Computed values

Task: estimate the r2SCAN+rVV10 result for palladium zirconium telluride (PdZrTe2) in P2_1/c, No. 14.
Answer: minimum Pd–Te interatomic distance 2.67 Å and minimum Pd–Zr interatomic distance 2.82 Å

Task: estimate the MACE-MPA-0 (machine-learned potential) result for intermetallic Ti3ReNi2 in P4/mmm, No. 123 (ε = +3% along [100], all other strain components zero).
Answer: lowest optical phonon frequency at Γ (imaginary shown as negative) 67.78 cm⁻¹

Q: What does r2SCAN+rVV10 give for the Bi3Se4 bilayer?
A: The interfacial normal stiffness is 32.4 GPa/nm, the interlayer shear stiffness is 17.0 GPa/nm and the z_min(upper-layer nuclei) − z_max(lower-layer nuclei) is 2.689 Å.

Q: What does r²SCAN give for intermetallic YRuAl4 in Pmma, No. 51?
A: The wavelength of the reflectance dip is 440 nm and the reflectance at the dip minimum is 46 %.

Q: What does r²SCAN give for SrPd4Bi in F-43m?
A: The nearest-neighbour Pd–Pd distance is 2.73 Å, the minimum Pd–Bi interatomic distance is 3.22 Å and the minimum Sr–Pd interatomic distance is 3.22 Å.

Q: What does HSE06 give for a (110)-oriented surface of ruthenium germanide (Ru2Ge3) in Pbcn, No. 60 (Ge-terminated, with Ge and 2 Ru beneath, from the bulk band edges)?
A: The surface IP is 4.40 eV.

Q: What does r2SCAN+rVV10 give for In2GeTe6 in C2/c, No. 15?
A: The computed minimum direct band gap is 1.00 eV.

Task: estimate the r2SCAN+rVV10 and r2SCAN result for KSbP2Se6 in P21 (remark: signs depend on the cell's orientation).
Answer: piezoelectric stress coefficient e14 0.07 C/m², piezoelectric stress coefficient e16 -0.17 C/m², piezoelectric stress coefficient e21 -0.27 C/m², piezoelectric stress coefficient e22 -0.38 C/m², piezoelectric stress coefficient e23 -0.17 C/m² and piezoelectric stress coefficient e25 0.05 C/m²

Task: estimate the r2SCAN shifted to the HSE06 gap result for CsFeHfS3 in P-1.
Answer: computed blueshift of the absorption onset from the bandgap 0.08 eV, direct optical absorption onset E_onset at 10 μm⁻¹ 1.59 eV, coefficient of direct absorption for 589 nm light 12 per μm and ideal solar cell efficiency η (thickness L = 0.5 μm, direct absorption) 25.9 %

Q: What does r²SCAN give for zircon-type samarium arsenate?
A: The volume is 13.8 A^3/atom.

Q: What does r2SCAN+rVV10 give for CHF2KO4S2 in P2_1/c, No. 14?
A: The second-order elastic constant C11 is 49.6 GPa, the second-order elastic constant C12 is 11.8 GPa, the second-order elastic constant C13 is 20.2 GPa, the second-order elastic constant C22 is 34.3 GPa, the second-order elastic constant C23 is 12.5 GPa and the second-order elastic constant C33 is 34.6 GPa.

Task: estimate the r²SCAN result for silver titanium sulfide (AgTi2S4) in Fd-3m, No. 227.
Answer: silver electric field gradient (Vzz) 0.00 ×10²¹ V/m², titanium electric field gradient (Vzz) 1.11 ×10²¹ V/m², EFG asymmetry parameter η at the Ti site 0.00, magnitude of CQ(Ti) 6.64 MHz, highest NQR transition frequency for Ti 1.42 MHz and sulfur electric field gradient (Vzz) 1.78 ×10²¹ V/m²

Task: estimate the HSE06 with r2SCAN's spin-orbit shift result for GaS/WTe2 bilayer.
Answer: computed bandgap of the bottom layer 1.14 eV and computed bandgap of the top layer 3.30 eV

Task: estimate the r²SCAN result for yttrium nickel rhodium arsenide (Y2NiRh3As4) in P-4m2, No. 115.
Answer: partial DOS of Y 4d states at EF per eV and Y atom 0.43, partial DOS of Ni 3d states at EF per eV and Ni atom 1.13, partial DOS of Rh 4d states at EF per eV and Rh atom 0.63, partial DOS of As 4s states at EF per eV and As atom 0.070 and partial DOS of As 4p states at EF per eV and As atom 0.33

Task: estimate the r²SCAN result for a (010)-oriented surface of barium bismuth oxide (Ba5Bi2O10) in Cc, No. 9 (Ba2O2-terminated, with O beneath, from the bulk band edges).
Answer: surface IP 4.23 eV

Q: What does r2SCAN+U+rVV10 shifted to the HSE06 gap give for rubidium indium vanadium bromide (RbInVBr6) in P-31c, No. 163?
A: The computed blueshift of the absorption onset from the bandgap is 0.19 eV, the direct optical absorption onset E_onset at 10 μm⁻¹ is 2.91 eV, the coefficient of direct absorption for 589 nm light is 0.00 per μm and the ideal solar cell efficiency η (thickness L = 0.5 μm, direct absorption) is 4.4 %.

Task: estimate the HSE06 result for electrons as charge carriers in PrSF in P4/nmm, No. 129.
Answer: Seebeck coefficient at room temperature and a carrier concentration of 1e+18 cm⁻³ -383 uV/K, Seebeck coefficient at room temperature and a carrier concentration of 1e+19 cm⁻³ -194 uV/K and Seebeck coefficient at room temperature and a carrier concentration of 1e+20 cm⁻³ -59 uV/K

Q: What does r²SCAN give for intermetallic CsNa2YBi2 in P1, No. 1?
A: The computed minimum direct band gap is 1.32 eV.

Task: estimate the r²SCAN result for intermetallic CoRu2Al3 in P4/mmm, No. 123 (remark: metallic, and in good metals electrons carry most of the heat).
Answer: B/G ratio 1.70, longitudinal sound velocity vL 6.90 km s⁻¹, transverse elastic wave velocity vt 3.96 km s⁻¹, average elastic wave velocity vm 4.40 km s⁻¹, Debye temperature (ΘD) 561 K and minimal lattice thermal conductivity (k_min) 1.5 W/m-K

Q: What does r2SCAN+rVV10 give for C12H18MoS6 in P-1?
A: The per-atom electron population of the occupied Mo(4d) states is 5.1, the normalized first moment of the occupied Mo 4d projected density of states about the VBM is -2.45 eV, the per-atom electron population of the occupied C(2p) states is 3.2, the per-atom electron population of the occupied H(1s) states is 0.6, the normalized first moment of the occupied H 1s projected density of states about the VBM is -5.33 eV and the per-atom electron population of the occupied S(3p) states is 4.1.

Task: estimate the r²SCAN result for praseodymium nickel antimonide (Pr3Ni3Sb4) in I-43d, No. 220.
Answer: bulk elastic modulus 80 GPa

Q: What does HSE06 give for aluminum thorium iodide (AlThI) in P-3m1, No. 164?
A: The computed band gap in the presence of spin-orbit coupling is 0.00 eV.

Task: estimate the r²SCAN result for yttrium cobalt indium carbide (Y2Co2In2C) in C2/m, No. 12.
Answer: G 31.7 GPa, elastic modulus 84.5 GPa, Poisson's ratio (μ) 0.33, mass per unit volume 6.72 g cm⁻³, hydrostatic bulk modulus 83.4 GPa and universal anisotropy index A^U 3.3

Task: estimate the r2SCAN+U result for potassium manganese oxide (KMn2O4) in P-1, No. 2.
Answer: second-order elastic constant C45 1.4 GPa, second-order elastic constant C46 3.5 GPa and second-order elastic constant C56 4.8 GPa

Task: estimate the mTASK result for ZnMgSeTe in Cc, No. 9.
Answer: computed min. direct gap 3.842 eV

Task: estimate the Meep, on r2SCAN with the gap of HSE06 result for scandium disilicate (Sc2Si2O7) in P2_1/c, No. 14.
Answer: flat-lens zone efficiency at λ = 365 nm 37.1 %

Task: estimate the r2SCAN + SOC result for electrons as charge carriers in lanthanum fluoride selenide (LaSeF) in P-6m2, No. 187.
Answer: peak τ-scaled power factor σS²/τ at room temperature 2.5 ×10¹⁰ W/(m K² s), peak τ-scaled power factor σS²/τ at 600 K 7.0 ×10¹⁰ W/(m K² s) and peak τ-scaled power factor σS²/τ at 900 K 12 ×10¹⁰ W/(m K² s)

Q: What does HSE06 give for a vacancy–tantalum defect pair (V_O–Ta_Hf) in HZO (HfZrO4) in Pc, No. 7 (atomically ordered alloy)?
A: The association energy (isolated defects minus complex) for Fermi level at the host's own trapped hole's level is -0.02 eV, the association energy (isolated defects minus complex) for EF = Ev + Eg/2 is -0.02 eV and the association energy (isolated defects minus complex) for neutral defects is 0.59 eV.

Q: What does HSE06 give for AmCu2LaSrO6 in I4mm, No. 107?
A: The computed energy band gap is 2.28 eV.

Task: estimate the HISS result for Mo2Si3C5 in R3m, No. 160 (+2% biaxial strain parallel to (0001)).
Answer: electronic DOS in a window of about ±0.2 eV centered on the Fermi energy 0.256 states/eV per atom, strain energy Es 13.88 meV/atom and direction-averaged in-plane stress σip (positive for tension) 9.895 GPa

Q: What does r²SCAN give for SrBiO2Br in Cmcm?
A: The root-mean-square displacement of Sr along one axis at 298 K is 0.100 Å, the root-mean-square displacement of Bi along one axis at 298 K is 0.090 Å, the root-mean-square displacement of O along one axis at 298 K is 0.102 Å and the root-mean-square displacement of Br along one axis at 298 K is 0.134 Å.

Q: What does HSE06 give for MnSeAt in Pmmn, No. 59?
A: The computed single-spin-channel band gap is 2.54 eV.